Computed values

Compound, Space group, Functional, Mean interatomic distance between zirconium and its 6 nearest neighbouring atoms [Å]
CaZrGeO5, "C2/c, #15", HSE06 hybrid DFT, 2.086